Computed values

compound	space group	system	method	result
cubic Sc3VCr2CH	Fd-3m	double counting: fixed, bands: pbesol, kelvin: 600	PBEsol+DMFT at 600 K with a fixed double counting	magnetic ions' share of the states at the poorer edge of the gap by DMFT, taken as 0 if there is no gap or a wide band sets it 0.00 %
monoclinic Al2CoMn5Ta4	C2/m	double counting: fixed, kelvin: 600	r2SCAN+DMFT at 600 K with a fixed double counting	magnetic ions' share of the states at the poorer edge of the gap by DMFT, taken as 0 if there is no gap or a wide band sets it 0.00 %
FeCo8	I4/mmm	double counting: fixed, bands: pbesol, kelvin: 600	PBEsol+DMFT at 600 K with a fixed double counting	magnetic ions' share of the states at the poorer edge of the gap by DMFT, taken as 0 if there is no gap or a wide band sets it 0.00 %
cubic PtFe3	Pm-3n	double counting: fixed, bands: r2scan, kelvin: 600	r2SCAN+DMFT at 600 K with a fixed double counting	magnetic ions' share of the states at the poorer edge of the gap by DMFT, taken as 0 if there is no gap or a wide band sets it 0.00 %; mean lasting moment of the Fe atoms by DMFT 2.22 μB